DFT results

We ran rVV10 on CuAgN2C2O2 [C2/m] (remark: doubtful: the cell and its end members may not have kept one structure) and found that its mixing enthalpy with respect to Cmcm AgNCO and Cmcm CuNCO is -9.588 meV per atom.